First-principles data

compound	space group	method	result
Nb5RaO8	#83	r2SCAN	average QTAIM charge of Ra 1.67 e; average QTAIM charge of Nb 1.74 e; average QTAIM charge of O -1.30 e
Zn9Ag2Sc3	#71	r2SCAN	V/N 16.6 Å^3/atom